Ba5Pd4S in No. 71
functional: r²SCAN
ΔEf: -0.92 eV/atom

Ca2SnBr6 in No. 166
functional: r2SCAN+rVV10
dNN(Ca–Br): 2.90 Å
dNN(Sn–Br): 2.99 Å